DFT results

SrPd2Sn2 [I4/mmm] | r2SCAN | volume-normalized absorption cross section of a small nanosphere in water (400–700 nm): 30 μm²/μm³ | volume-normalized absorption cross section of a small nanosphere in water (700–1350 nm): 7.4 μm²/μm³
Zn$_{15}$Pd$_2$Mg$_2$ [R$\bar{3}$m] | r2SCAN | volume-normalized absorption cross section of a small nanosphere in water (400–700 nm): 10 μm²/μm³ | volume-normalized absorption cross section of a small nanosphere in water (700–1350 nm): 2.4 μm²/μm³
YAu4Ga [P2/m] | r2SCAN | volume-normalized absorption cross section of a small nanosphere in water (400–700 nm): 20 μm²/μm³ | volume-normalized absorption cross section of a small nanosphere in water (700–1350 nm): 3.0 μm²/μm³
ZnRh$_5$Y$_2$B$_2$ [P4/mbm] | r2SCAN | volume-normalized absorption cross section of a small nanosphere in water (400–700 nm): 15 μm²/μm³ | volume-normalized absorption cross section of a small nanosphere in water (700–1350 nm): 5.7 μm²/μm³
TlSr$_2$Na$_2$ [I4/mmm] | r2SCAN | volume-normalized absorption cross section of a small nanosphere in water (400–700 nm): 62 μm²/μm³ | volume-normalized absorption cross section of a small nanosphere in water (700–1350 nm): 6.5 μm²/μm³
Sn$_4$PtIr$_3$Mg$_2$ [P$\bar{4}$m2] | r2SCAN | volume-normalized absorption cross section of a small nanosphere in water (400–700 nm): 18 μm²/μm³ | volume-normalized absorption cross section of a small nanosphere in water (700–1350 nm): 6.0 μm²/μm³
LaCo6Si6 [P6/mmm] | r2SCAN | volume-normalized absorption cross section of a small nanosphere in water (400–700 nm): 13 μm²/μm³ | volume-normalized absorption cross section of a small nanosphere in water (700–1350 nm): 5.3 μm²/μm³
AuNa$_2$ [I4/mcm] | r2SCAN | volume-normalized absorption cross section of a small nanosphere in water (400–700 nm): 57 μm²/μm³ | volume-normalized absorption cross section of a small nanosphere in water (700–1350 nm): 4.1 μm²/μm³
SnGa$_2$AuSr [Imm2] | r2SCAN | volume-normalized absorption cross section of a small nanosphere in water (400–700 nm): 14 μm²/μm³ | volume-normalized absorption cross section of a small nanosphere in water (700–1350 nm): 5.5 μm²/μm³
BaSrPt2 [P-6m2] | r2SCAN | volume-normalized absorption cross section of a small nanosphere in water (400–700 nm): 16 μm²/μm³ | volume-normalized absorption cross section of a small nanosphere in water (700–1350 nm): 8.5 μm²/μm³
La$_2$C$_2$F [C2/c] | r2SCAN | volume-normalized absorption cross section of a small nanosphere in water (400–700 nm): 29 μm²/μm³ | volume-normalized absorption cross section of a small nanosphere in water (700–1350 nm): 7.6 μm²/μm³
Al$_8$Mg$_3$Y [P3m1] | r2SCAN | volume-normalized absorption cross section of a small nanosphere in water (400–700 nm): 7.9 μm²/μm³ | volume-normalized absorption cross section of a small nanosphere in water (700–1350 nm): 2.3 μm²/μm³
InHg$_2$Eu [Fm$\bar{3}$m] | r2SCAN | volume-normalized absorption cross section of a small nanosphere in water (400–700 nm): 22 μm²/μm³ | volume-normalized absorption cross section of a small nanosphere in water (700–1350 nm): 2.7 μm²/μm³
ZrGa2Al3 [C2/c] | r2SCAN | volume-normalized absorption cross section of a small nanosphere in water (400–700 nm): 8.3 μm²/μm³ | volume-normalized absorption cross section of a small nanosphere in water (700–1350 nm): 3.3 μm²/μm³
BiPtMg$_4$ [C2/c] | r2SCAN | volume-normalized absorption cross section of a small nanosphere in water (400–700 nm): 15 μm²/μm³ | volume-normalized absorption cross section of a small nanosphere in water (700–1350 nm): 4.5 μm²/μm³
YPt2CuAl [I-4m2] | r2SCAN | volume-normalized absorption cross section of a small nanosphere in water (400–700 nm): 22 μm²/μm³ | volume-normalized absorption cross section of a small nanosphere in water (700–1350 nm): 4.8 μm²/μm³